{"formula": "hexagonal Be1 F4 K1 Li1", "sg": "#173", "case": "(10-10)-oriented surface, outermost layer LiBeF2, subsurface F, from the bulk band edges", "xc": "HSE06", "surface ionisation energy [eV]": 10.19}
{"formula": "cubic Rh1 S1 Sb1", "sg": "#198", "case": "(001)-oriented surface, t_film = 12.0 Å", "xc": "HSE06", "surface ionisation energy [eV]": 5.26}
{"formula": "monoclinic Pb4 S5 Sn1", "sg": "#12", "case": "(010)-oriented surface, t_film = 4.1 Å", "xc": "LDA", "surface ionisation energy [eV]": 4.97}
{"formula": "orthorhombic H6 Mg2 Na2 Ni1", "sg": "#62", "case": "(101)-oriented surface, outermost layer Na, subsurface NaH2, from the bulk band edges", "xc": "HSE06", "surface ionisation energy [eV]": 3.36}
{"formula": "perovskite YRuO3", "case": "(100)-oriented surface, outermost layer 2 O, subsurface Y, from the bulk band edges", "xc": "r2SCAN", "surface ionisation energy [eV]": 4.48}
{"formula": "SrAgSF", "sg": "P4/nmm", "case": "(101) surface, ending in S over AgF, from the bulk band edges", "xc": "HSE06", "surface ionisation energy [eV]": 5.81}
{"formula": "Na2PtH2F8", "sg": "C2/m", "case": "(100) surface", "xc": "r2SCAN", "surface ionisation energy [eV]": 7.71}
{"formula": "cubic Li3NbO4 (lithium orthoniobate)", "sg": "#217", "case": "(110)-oriented surface, outermost layer Li2O2, subsurface Li2Nb, from the bulk band edges", "xc": "HSE06", "surface ionisation energy [eV]": 7.27}
{"formula": "ScAl(BO3)2", "sg": "R-3", "case": "(2-1-16) surface, ending in O over B, O, O, O, ScAl and O, from the bulk band edges", "xc": "HSE06", "surface ionisation energy [eV]": 8.33}
{"formula": "AgCu2TaTe4", "sg": "P-42m", "case": "(001) surface", "xc": "r²SCAN+rVV10", "surface ionisation energy [eV]": 4.45}
{"formula": "monoclinic B2 H3 N1 O3", "sg": "#4", "case": "(001)-oriented surface", "xc": "r²SCAN+rVV10", "surface ionisation energy [eV]": 6.92}
{"formula": "tetragonal Br2 Cl4 Cs2 Te1", "sg": "#139", "case": "(100)-oriented surface, t_film = 7.5 Å", "xc": "r2SCAN", "surface ionisation energy [eV]": 6.59}
{"formula": "orthorhombic beryllium silicon nitride", "sg": "#33", "case": "(110)-oriented surface", "xc": "r2SCAN", "surface ionisation energy [eV]": 5.50}
{"formula": "Sr3EuRhO6", "sg": "R-3c", "case": "(02-21) surface, ending in O over SrEuO (out of SrEuO2) and O, from the bulk band edges", "xc": "HSE06", "surface ionisation energy [eV]": 4.17}
{"formula": "double perovskite Sr2DyRuO6", "case": "(10-1)-oriented surface, outermost layer O, subsurface O and O, from the bulk band edges", "xc": "HSE06", "remark": "4f levels left out", "surface ionisation energy [eV]": 6.32}
{"formula": "orthorhombic Ba1 Ca1 Si1", "sg": "#62", "case": "(100)-oriented surface, t_film = 12.7 Å", "xc": "HSE06", "surface ionisation energy [eV]": 3.74}
{"formula": "triclinic Co2B2O5 (cobalt pyroborate)", "sg": "#2", "case": "(10-1)-oriented surface, outermost layer O, subsurface Co, from the bulk band edges", "xc": "HSE06", "surface ionisation energy [eV]": 6.60}
{"formula": "CuAu-I ordered InGaAs2", "case": "(001)-oriented surface, outermost layer half a layer of Ga, subsurface As, from the bulk band edges", "xc": "HSE06", "surface ionisation energy [eV]": 5.00}
{"formula": "monoclinic Cs4 O4 Pb1", "sg": "#14", "case": "(101)-oriented surface, outermost layer 2 O, subsurface O, from the bulk band edges", "xc": "r²SCAN+rVV10", "surface ionisation energy [eV]": 3.80}
{"formula": "SrBi2O6", "sg": "P63/mcm", "case": "(10-10) surface, ending in half a plane of SrO2 over Bi, from the bulk band edges", "xc": "HSE06", "surface ionisation energy [eV]": 8.31}
{"formula": "Rb2MoO2S2", "sg": "C2/c", "case": "(001) surface, 12.7 Å film", "xc": "r2SCAN", "surface ionisation energy [eV]": 5.93}
{"formula": "orthorhombic Ba3 O7 Sr4", "sg": "#71", "case": "(001)-oriented surface, outermost layer half a layer of BaO, subsurface SrO, from the bulk band edges", "xc": "HSE06", "surface ionisation energy [eV]": 3.75}
{"formula": "orthorhombic Cd1 Cs1 Sm1 Te3", "sg": "#63", "case": "(010)-oriented surface", "xc": "r2SCAN", "remark": "4f levels left out", "surface ionisation energy [eV]": 3.01}
{"formula": "triclinic BiNbO4 (bismuth niobate)", "sg": "#2", "case": "(001)-oriented surface, outermost layer O, subsurface Bi, from the bulk band edges", "xc": "HSE06", "surface ionisation energy [eV]": 7.51}
{"formula": "Be1 S2 Zn1", "case": "thin film exposing the (11-20) face, film thickness ~7 Å, {110}-oriented with respect to the parent cubic axes, O in place of the outermost S", "xc": "TASK", "ionisation energy [eV]": 6.15}
{"formula": "triclinic Cu(SCN)2 (copper(II) thiocyanate)", "sg": "#2", "case": "(101)-oriented surface, outermost layer Cu(SCN)2, subsurface Cu(SCN)2, from the bulk band edges", "xc": "HSE06", "surface ionisation energy [eV]": 7.00}
{"formula": "tetragonal Hf1 O8 Zr3", "sg": "#121", "case": "(112)-oriented surface, outermost layer 2 O, subsurface 2 O and HfZr3, from the bulk band edges", "xc": "r2SCAN", "surface ionisation energy [eV]": 7.53}
{"formula": "monoclinic Ca5 N6 Si2", "sg": "#12", "case": "(001)-oriented surface, outermost layer half a layer of Ca, subsurface Si, from the bulk band edges", "xc": "r2SCAN", "remark": "The ionisation energy lies outside the usual range, so it may be wrong", "surface ionisation energy [eV]": 1.53}
{"formula": "rhombohedral Al4 As4 Cd1 Se1", "sg": "#160", "case": "(01-120)-oriented surface, outermost layer CdAl4As4, subsurface Se, from the bulk band edges", "xc": "HSE06", "surface ionisation energy [eV]": 5.64}
{"formula": "orthorhombic Ga1 In1 N2", "sg": "#26", "case": "(100)-oriented surface, outermost layer InN, subsurface GaN, from the bulk band edges", "xc": "r2SCAN", "surface ionisation energy [eV]": 4.98}
{"formula": "tetragonal Hf2 In1 Pd2 Sb1", "sg": "#122", "case": "(101)-oriented surface, outermost layer HfSb, subsurface Pd, from the bulk band edges", "xc": "r2SCAN", "surface ionisation energy [eV]": 4.18}
{"formula": "CaYAuTe3", "sg": "P21/m", "case": "(100) surface, ending in Te over Au, from the bulk band edges", "xc": "HSE06", "surface ionisation energy [eV]": 5.73}